MS-B86bl predicts that SrIn2O4 in C2 has a unit cell volume of 446.9 Å³ and a number of formula units Z of 4.

DFT-r2SCAN gives ScRhAgAu in Pmmm a unit cell volume (Z = 1) of 66.16 Å³.

DFT-r2SCAN gives VCrFeSb3 in R3c a unit cell volume (hexagonal axes) of 745.6 Å³, a number of formula units Z of 6 and a volume per atom of 20.71 Å³.

rev-vdW-DF2 gives PbMn2GeO6 in P4mm a unit cell volume (10 atoms) of 118.2 Å³.

PET-OMat-S (machine-learned potential) gives Fe2Rh6Al3Ga in I4mm a unit cell volume (24 atoms) of 326.5 Å³.

r2SCAN+U gives FeO in P-1 a unit cell volume (20 atoms) of 213.0 Å³.

DFT-HSE06 gives Ba2PbHfO6 in R-3 a unit cell volume (hexagonal axes, Z = 3) of 449.1 Å³.

EAM (force field) gives PtAu in P-6m2 a unit cell volume of 34.26 Å³, a number of formula units Z of 1 and a volume per atom of 17.13 Å³.

DFT-PBEsol predicts that NaYbS2 in R-3m has a unit cell volume (hexagonal axes, 12 atoms) of 257.8 Å³.

DFT-PBEsol predicts that LiZnSBr in P3m1 has a unit cell volume (4 atoms) of 85.48 Å³.

SCAN0 predicts that RbLiZrF6 in P312 has a unit cell volume of 151.1 Å³ and a number of formula units Z of 1.

optPBE-vdW gives CsZnInCl6 in P312 a unit cell volume of 289.3 Å³ and a number of atoms in the cell of 9.

PET-OMat-S (machine-learned potential) gives La3NbSb5 in P6_3/mcm a unit cell volume (Z = 2) of 502.5 Å³.

r2SCAN+SOC predicts that Sc2VC2 in C2/c has a unit cell volume of 271.5 Å³ and a number of formula units Z of 4.

MACE-MPA-0 (machine-learned potential) gives CaCoSi2O6 pyroxene a unit cell volume of 464.7 Å³ and a number of formula units Z of 4.

DFT-r2SCAN gives AgCu2Sb in F-43m a unit cell volume (16 atoms) of 265.6 Å³.

PET-OMat-S (machine-learned potential) gives ZnTiH6 in Imma (remark: doubtful: it relaxed to a cell whose proportions differ from the given one's by over 8%) a unit cell volume (Z = 4) of 294.0 Å³ and a volume per atom of 9.188 Å³.

PET-OMAD-S+D3(BJ) (machine-learned potential) predicts that InGaAlN3 in P3m1 has a unit cell volume (12 atoms) of 146.0 Å³.

MACE-MPA-0 (machine-learned potential) gives Ga2Al4As3Sb3 in Cm a unit cell volume of 634.2 Å³ and a number of formula units Z of 2.

DFT-PBEsol gives PtCdAl2 in P-3m1 a unit cell volume of 78.71 Å³ and a number of atoms in the cell of 4.

PET-OMat-S (machine-learned potential) gives Ta3AgAu in I4mm a unit cell volume of 178.5 Å³, a number of formula units Z of 2 and a volume per atom of 17.85 Å³.

PBE+U gives BaMn3O4 in Pmn2_1 a unit cell volume of 259.0 Å³ and a number of atoms in the cell of 16.

DFT-HSE06 gives ScInZr2O4 in Cmmm a unit cell volume of 209.3 Å³, a number of atoms in the cell of 16 and a volume per atom of 13.08 Å³.

r2SCAN+D4 gives SiTe in R3m a unit cell volume (hexagonal axes) of 155.8 Å³, a number of formula units Z of 3 and a volume per atom of 25.97 Å³.

r2SCANh predicts that Be8Cd8Sn16BiP31 in P1 has a unit cell volume (64 atoms) of 1453 Å³ and a volume per atom of 22.70 Å³.

r2SCAN+D3(BJ) gives Sc3PtGa5 in P-62m a unit cell volume of 153.9 Å³ and a number of formula units Z of 1.

DFT-r2SCAN gives In2AlN3 in Cmc21 a unit cell volume (Z = 4) of 326.2 Å³.

MACE-MPA-0 (machine-learned potential) predicts that ScHfP2 in C2/m has a unit cell volume of 143.7 Å³ and a number of atoms in the cell of 8.

DFT-r2SCAN gives CaCoNiGe2 in I-4m2 a unit cell volume (10 atoms) of 163.2 Å³ and a volume per atom of 16.32 Å³.

DFT-PBEsol gives Zr4PdHg in P4/mmm a unit cell volume (Z = 1) of 123.3 Å³.

PET-MAD-S 1.6 (machine-learned potential) predicts that AlInGa4As6 in C222 has a unit cell volume (Z = 2) of 569.1 Å³.

DFT-PBEsol gives Sn3Si2 in Imm2 a unit cell volume of 566.2 Å³, a number of formula units Z of 4 and a volume per atom of 28.31 Å³.